Ag2BrCl4 [C2/m, no. 12] / r2SCAN+rVV10 / hull distance: 40 meV atom⁻¹ / cohesive energy: 2.33 eV/atom / N(EF): 0.34 per eV per atom / band value of the electronic specific heat coefficient: 5.67 mJ/(mol K²) / density: 4.11 g/cm3
Rh5IrPt2 [I4/mmm] / r2SCAN / hull distance: 3 meV atom⁻¹ / cohesive energy: 5.74 eV/atom / N(EF): 1.18 per eV per atom / band value of the electronic specific heat coefficient: 22.24 mJ/(mol K²) / density: 16.07 g/cm3 / formation energy with SOC: -0.040 eV/atom
monoclinic NaSbS2 [C2/c, no. 15] / r2SCAN / heat capacity at 50 K and constant volume: 32.4 J/(mol K) / heat capacity at 100 K and constant volume: 64.4 J/(mol K) / heat capacity at 200 K and constant volume: 87.2 J/(mol K) / heat capacity at 298 K and constant volume: 93.6 J/(mol K) / heat capacity at 600 K and constant volume: 98.0 J/(mol K) / heat capacity at 1000 K and constant volume: 99.2 J/(mol K)
Sc3Ru3Ge2As [P-62m, no. 189] / r2SCAN / hull distance: 76 meV atom⁻¹ / cohesive energy: 5.50 eV/atom / N(EF): 0.42 per eV per atom / band value of the electronic specific heat coefficient: 8.91 mJ/(mol K²) / density: 7.50 g/cm3
NbAuIn [P63/mmc] / PBEsol+DMFT / Sommerfeld constant: 9.924 mJ/(mol K²)
Ca3YTi4O12 [Pm, no. 6] / r2SCAN / hull distance: 0.0 meV atom⁻¹ / cohesive energy: 6.65 eV/atom / N(EF): 0.20 per eV per atom / band value of the electronic specific heat coefficient: 9.6 mJ/(mol K²) / density: 4.39 g/cm3
KTiON [Pca21, no. 29] / r2SCAN, harmonic, at constant volume / harmonic heat capacity CV at 298 K (r2SCAN): 78.0 J/(mol K)
SrAg2GaAl [P4/nmm, no. 129] / r2SCAN / hull distance: 84 meV atom⁻¹ / cohesive energy: 3.06 eV/atom / N(EF): 0.49 per eV per atom / band value of the electronic specific heat coefficient: 5.80 mJ/(mol K²) / density: 6.03 g/cm3